When Nb6NiRu5 in C2/m is calculated with DFT (r2SCAN), the formation energy is -0.23 eV per atom.
When Y3Pt4Ge4 in Immm is calculated with DFT (r2SCAN), the formation energy is -1.06 eV per atom.